DFT results

crystal; space group; functional; remark; result
NdNi12B6; Cmc21; DFT (r2SCAN); -; cell volume (76 atoms) 763.8 Å³
Pt2LaSi; Cmcm, No. 63; DFT (r2SCAN); -; unit cell volume (Z = 4) 319.4 Å³
Ti2Al2O7; C2/c, No. 15; rigid-ion Morse (force field); -; volume of the unit cell (44 atoms) 529.5 Å³
IrRu; C2/m; HSEsol+SOC; -; "volume of the conventional unit cell 106.9 Å³; number of formula units Z 4"
h-boron nitride; -; rev-vdW-DF2; -; "unit cell volume 35.72 Å³; number of atoms in the cell 4; volume per atom 8.931 Å³"
CaBaSbH; P-6m2, No. 187; SCAN+rVV10; -; "unit cell volume 112.9 Å³; number of formula units Z 1"
Ca3MgZn2N2Bi2; Pm, No. 6; PET-OMat-S (machine-learned potential); doubtful: it relaxed to a cell whose proportions differ from the given one's by over 8%; "unit cell volume 219.6 Å³; number of atoms in the cell 10"
BiLa4Te7; P-4m2, No. 115; r2SCAN+rVV10; -; volume of the conventional unit cell (Z = 1) 383.8 Å³
Ta2Ru2NiCo3; C2/m; DFT (PBEsol); -; "conventional cell volume 202.3 Å³; number of atoms in the cell 16; volume per atom 12.64 Å³"
Ta2V; P4/mmm; DFT (PBEsol); -; unit cell volume (Z = 2) 96.97 Å³
InGa2AlP4; Amm2; DFT (PBEsol); -; "conventional cell volume 343.2 Å³; number of formula units Z 2"
Ni6LiI12Br; R-3, No. 148; r2SCAN+rVV10; -; unit cell volume (hexagonal axes, Z = 3) 1705 Å³